First-principles data

r2SCAN+U+rVV10 gives CsHgMoCl6 (P312) a NN Mo–Cl separation of 2.47 Å, a NN Hg–Cl separation of 2.68 Å and a NN Cs–Cl separation of 3.42 Å.